formula & space group & method & result \\
\hline
LiMo2O4 & No. 15 & r2SCAN+U shifted to the HSE06 gap & refractive index at 589 nm (along b) 2.02; refractive index at 589 nm (nearly perpendicular to the ab plane) 2.09; refractive index at 589 nm (at 7° from a) 2.52 \\
CuTcCl6 & C2/m & r2SCAN+rVV10 shifted to the HSE06 gap & refractive index at 589 nm (at 45° from c) 2.29; refractive index at 589 nm (nearly perpendicular to the bc plane) 2.37; refractive index at 589 nm (at 45° from b) 2.49 \\
Rb4NiAs2 & R-3m & r2SCAN+rVV10 shifted to the HSE06 gap & refractive index at 589 nm (across c) 1.70; refractive index at 589 nm (along c) 3.79 \\
rubidium calcium carbonate fluoride (RbCa(CO3)F) & No. 187 & r2SCAN shifted to the HSE06 gap & refractive index at 589 nm (across c) 1.60; refractive index at 589 nm (along c) 1.49 \\
Cs3Er3US8 & No. 166 & r2SCAN+rVV10 shifted to the HSE06 gap & refractive index at 589 nm (across c) 2.18; refractive index at 589 nm (along c) 2.05 \\
C5H10BrN3O & No. 2 & r2SCAN+rVV10 shifted to the HSE06 gap & refractive index at 589 nm (at 4° from b) 1.58; refractive index at 589 nm (at 55° from c) 1.86; refractive index at 589 nm (at 35° from a) 2.02 \\
C16H11NO2 & No. 2 & r2SCAN+rVV10 shifted to the HSE06 gap & refractive index at 589 nm (at 38° from c) 1.62; refractive index at 589 nm (at 40° from a) 2.12; refractive index at 589 nm (at 49° from b) 2.23 \\
SmCuTeS & Pbca & r2SCAN shifted to the HSE06 gap & refractive index at 589 nm (along a) 3.65; refractive index at 589 nm (along b) 3.58; refractive index at 589 nm (along c) 3.74 \\
NpSe4Cl6 & P-1 & r2SCAN+rVV10 shifted to the HSE06 gap & refractive index at 589 nm (at 13° from a) 2.01; refractive index at 589 nm (at 20° from c) 2.28; refractive index at 589 nm (at 37° from b) 2.79 \\
ThP2O6F2 & No. 164 & r2SCAN+rVV10 shifted to the HSE06 gap & refractive index at 589 nm (across c) 1.66; refractive index at 589 nm (along c) 1.59 \\
Sr2HgO2I2 & No. 12 & r2SCAN+rVV10 shifted to the HSE06 gap & refractive index at 589 nm (along b) 2.09; refractive index at 589 nm (at 59° from c) 2.11; refractive index at 589 nm (at 26° from a) 2.19 \\
CaCo(SO4)2 & No. 12 & r2SCAN+U shifted to the HSE06 gap & refractive index at 589 nm (along b) 1.65; refractive index at 589 nm (at 22° from a) 1.66; refractive index at 589 nm (at 25° from c) 1.68 \\